Computed values

## Ba₂Pt₂Zn in Fdd2, orthorhombic
r2SCAN meta-GGA results
product of resistivity and electron mean free path along the least favourable axis: 45.7 ×10⁻¹⁶ Ω m²

## PaOI in C2/m
HSE06 hybrid DFT results
max abs(m) in Pa atomic spheres: 0.74 μ_B

## Mn2PdO6 in C2/m
HSE06 hybrid DFT results
ion-clamped dielectric constant: 7.03
RI: 2.65
birefringence: 1.245
electronic zero-frequency reflectivity R(0): 0.205
high-frequency polarizability α∞: 15.5 Å³ per formula unit

## LaNiOs in Imma, orthorhombic
r2SCAN meta-GGA results
unsigned quadrupole coupling constant (QCC) of Ni: 15.9 MHz
Ni NQR frequency ν_NQR (highest line): 8.15 MHz

## SrGa₂S₄ (strontium gallium sulfide) in Fddd, orthorhombic
SCAN results
average volume per atom: 23.4 Å3/atom

## Co₃Hf₄Ir in R3̄m, rhombohedral
r2SCAN meta-GGA results
formation energy: -0.59 eV/atom

## AgS₂Y₄ in Cmcm, orthorhombic
r2SCAN meta-GGA results
computed energy band gap: 0.00 eV

## Ca₃P₃Rh₂ in Cmcm, orthorhombic
r2SCAN meta-GGA results
Rh–P nearest-neighbor distance: 2.33 Å
Ca–P nearest-neighbor distance: 2.82 Å

## Co₆Nb₄Ta₃ in R3̄m, rhombohedral
DFT (PBEsol) results
average volume per atom: 13.8 Å3/atom

## KTlAg2I4 in I222
HSE06 hybrid DFT results
computed energy band gap: 2.76 eV

## C₄F₆MoO₄ in P1̄, triclinic
r²SCAN+U+rVV10 results
linear pressure coefficient of Eg: -117 meV/GPa
computed hydrostatic deformation potential of the gap (dE_g/dlnV): 1.61 eV
computed dE_g^dir/d ln V: 1.56 eV
slope of ln(magnetic moment) vs. ln(volume): 0.16
B: 13.8 GPa

## Cu₄Ni₄Pd in I4/mmm, tetragonal
r²SCAN with spin–orbit coupling results
Ni orbital moment for magnetization along [1 1̄ 0]: 0.047 μ_B
μ_orb of Ni (spins ∥ c): 0.046 μ_B